Computed values

r²SCAN+rVV10 gives GaYC (Cmcm, #63) a net magnetic moment per f.u. of 0.00 μ_B. r²SCAN+U gives CeNaCl₄ (P1̄, #2) a net magnetic moment per f.u. of 1.00 μ_B. r2SCAN predicts that B2 TiRu (Pm-3m) has a net magnetic moment per f.u. of 0.00 μ_B. PBEsol predicts that Ru₂SrPbO₆ (Fm3̄m, #225) (remark: doubtful: the k-mesh, or the interpolation on it, may be too coarse; another spin order may be lower) has a net magnetic moment per f.u. of 3.38 μ_B. r²SCAN+rVV10 predicts that RhTeI (C2/m, #12) has a net magnetic moment per f.u. of 0.00 μ_B. HSE12s gives SnCo₄Sc₅ (P4/mmm, #123) (remark: doubtful) a net magnetic moment per f.u. of 1.81 μ_B. r²SCAN+rVV10 gives SnSe (R3m, #160) a net magnetic moment per f.u. of 0.00 μ_B. r2SCAN gives NdNi2In (Pmma) (remark: 4f moments left out) a net magnetic moment per f.u. of 0.00 μ_B. HSE06+D3(BJ) gives VNbS₄ (C2/m, #12) (remark: another spin order may be lower) a net magnetic moment per f.u. of 2.00 μ_B. r2SCAN predicts that Zn₂Sr₂SiN₄ (Pnma, #62) has a net magnetic moment per f.u. of 0.00 μ_B. PBE+U gives CrCuMgO₄ (Pnma, #62) (remark: another spin order may be lower) a net magnetic moment per f.u. of 1.00 μ_B. LAK gives C15 Co₂Hf (Fd3̄m, #227) a net magnetic moment per f.u. of 2.21 μ_B. r2SCAN predicts that CrRb₂O₃ (Cmce, #64) has a net magnetic moment per f.u. of 0.00 μ_B. r2SCAN gives NiTb₅S₄ (C2/m, #12) (remark: 4f moments left out) a net magnetic moment per f.u. of 0.00 μ_B. r²SCAN+U gives MoWO₆ (P6̄, #174) a net magnetic moment per f.u. of 0.00 μ_B. HSE06+D3 gives chalcopyrite AlInAs₂ a net magnetic moment per f.u. of 0.00 μ_B. PBE0 predicts that ZnBa₂F₆ (I4/mmm, #139) has a net magnetic moment per f.u. of 0.00 μ_B. r2SCAN gives NiAuPd3Ag (P-6m2) (remark: another spin order may be lower) a net magnetic moment per f.u. of 1.20 μ_B. r²SCAN+rVV10 predicts that SrBeI4 (P4/nbm) has a net magnetic moment per f.u. of 0.00 μ_B. PBE predicts that Zn₅NiLa₂ (P2₁/m, #11) has a net magnetic moment per f.u. of 0.00 μ_B. LDA predicts that CrMn2Co (P4/mmm) (remark: doubtful) has a net magnetic moment per f.u. of 4.68 μ_B. r²SCAN+rVV10 gives SbAsTe₃ (P1, #1) a net magnetic moment per f.u. of 0.00 μ_B. r²SCAN+rVV10 gives 2H-WS₂ a net magnetic moment per f.u. of 0.00 μ_B. r²SCANh gives sulvanite-type Cu3NbTe4 (P-43m) a net magnetic moment per f.u. of 0.00 μ_B.